In3PtMg12 (space group P4/mmm, no. 123) was studied in DFT-r2SCAN, where its optical dielectric constant (real part, 633 nm) equals -27 and its optical dielectric constant (imaginary part, 633 nm) equals 14.
Within DFT-r2SCAN, AuPd8Sb2 (space group C2/m, no. 12) is found to have a mean Bader effective charge Q_B of Pd of -0.14 e, a mean Bader effective charge Q_B of Au of -0.22 e and a mean Bader effective charge Q_B of Sb of 0.68 e.